DFT results

isotropic Eliashberg theory in r2SCAN run on CaHfPt2 (P4/mmm) finished: r2SCAN-based critical temperature within the isotropic Migdal–Eliashberg formalism = 0.0 K
DFT-r2SCAN run on TiW2Mn (No. 216) finished: wavelength of the reflectance dip = 420 nm, dip reflectance = 50 %
DFT-r2SCAN run on Sn3Ge2Si (Cm) finished: formation enthalpy = 0.1 eV/atom
DFT-r2SCAN run on GaSnO(BO3) (Pnma) finished: formation enthalpy = -2.1 eV/atom